DFT results

NiNbHf₂ (space group P4/mmm) was studied in DFT (r2SCAN), where its width of the energy range where the principal components of Re ε differ in sign equals 0.00 eV and its interband ε2 averaged over 800–2500 nm equals 60.
An interstitial H atom (Hᵢ) in CdMg₂Se₃ (space group Cc) (Δμ at the growth limit of lowest defect ΔHf) was studied in r²SCAN+rVV10 with HSE06 band edges, where its defect formation energy at the valence band maximum (q = +1) equals 0.30 eV, its defect formation energy at the valence band maximum (q = 0) equals 2.71 eV and its defect formation energy at the valence band maximum (q = -1) equals 3.92 eV.
Within hybrid DFT (HSE06), MgSc2Pd4Sn (space group R-3m) is found to have a mean density of states in a window of roughly ±0.4 eV centred on EF of 0.326 states/eV per atom.
Within DFT (r2SCAN), LaC₂ (space group Immm) is found to have a fraction of the positive contribution to thermal expansion canceled by modes with negative Grüneisen parameters at 300 K (r2SCAN) of 1 %, a mean linear thermal expansion coefficient at 300 K within the full quasi-harmonic approximation (r2SCAN) of 8.5 ×10⁻⁶ K⁻¹ and a r2SCAN thermal pressure coefficient between 300 and 1000 K of 2.57 MPa/K.
Within r²SCAN+rVV10, RbTe₂F₉ (space group P1̄) is found to have a computed direct gap Eg^dir of 5.17 eV and a computed band gap in the presence of spin-orbit coupling of 5.06 eV.
Within DFT-PBEsol, RhIrCaO₆ (space group P312) is found to have a lowest zone-center optical phonon frequency (negative if imaginary) of 156.7 cm^-1.
TiP₂ (space group Pnma) was studied in r²SCAN+DMFT at 600 K with a fixed double counting, paramagnetic, where its charge gap of the paramagnetic DMFT solution equals 0.0 eV, its m*/m_band (DMFT) equals 1.10, its DMFT Sommerfeld coefficient per mole of formula units equals 1.2 mJ/(mol K²), its largest equal-time local moment along one axis in DMFT equals 1.57 Bohr magnetons and its max. long-lived local moment mz (DMFT, PM phase) equals 0.00 Bohr magnetons.
CaZnGa2Al (space group I-4m2) was studied in DFT-PBEsol, where its cell volume per atom equals 19 Å^3/atom.
α-quartz BeF₂ (space group P3₁21) was studied in HSE06 with spin-orbit coupling, where its SOC-included electronic gap at the HSE06 level equals 10.77 eV.
Cl substituting for Br (Cl(Br)) in BeCsBr₃ (space group R3m) (1 out of 27) was studied in MACE-MPA-0+D3(BJ) (machine-learned potential), where its ΔE_sub equals -0.5 eV.
Ga₂Pb (space group I4/mmm) was studied in hybrid DFT (HSE06) (remark: without LO-TO splitting), where its highest Γ-point phonon frequency equals 109 cm^-1.
Ag at a substitutional site (Ag(Si)) in Si (Δμ at the growth limit of lowest defect ΔHf) was studied in r²SCAN with HSE06 band edges, where its defect formation energy at the valence band maximum (q = +1) equals 2.26 eV, its defect formation energy at the valence band maximum (q = 0) equals 2.73 eV, its defect formation energy at the valence band maximum (q = -1) equals 3.54 eV, its defect formation energy at the valence band maximum (q = -2) equals 4.82 eV and its defect formation energy at the valence band maximum (q = -3) equals 6.81 eV.
Within DFT-PBEsol, InAuSc(112̄0) (space group P6̄m2) (7.0 Å thick layer) is found to have a mean density of states in a window of roughly ±0.2 eV centred on EF of 0.842 states/eV per atom.
BiY₈Sb₃Te₄ (space group R3̄m) was studied in r²SCAN+rVV10, where its EF-referenced center of mass of the occupied Te 5p partial DOS equals -4.46 eV.
Y2CrCoSi2C (space group Cm) was studied in DFT (r2SCAN), where its mean net atomic charge of Y from Bader analysis equals 1.72 e, its mean net atomic charge of Cr from Bader analysis equals 0.51 e, its mean net atomic charge of Co from Bader analysis equals -0.42 e, its mean net atomic charge of Si from Bader analysis equals -0.96 e and its mean net atomic charge of C from Bader analysis equals -1.59 e.
Within r²SCAN + spin-orbit coupling, free carriers (electrons) in orthorhombic BaSi₂ (remark: The undoped crystal's own electrons and holes change the coefficient by 10 μV/K or more up to 10¹⁸ per cm³ at 900 K, and the second set's often at heavier doping and lower temperature too. Those values hang on the gap, and on giving electrons and holes the same relaxation time. r2SCAN usually makes a gap too narrow. HSE06 gives these bands a gap of 1.28 eV) is found to have a maximum PF/τ at 300 K of 15 ×10¹⁰ W/(m K² s), a maximum PF/τ at 600 K of 35 ×10¹⁰ W/(m K² s) and a maximum PF/τ at 900 K of 46 ×10¹⁰ W/(m K² s).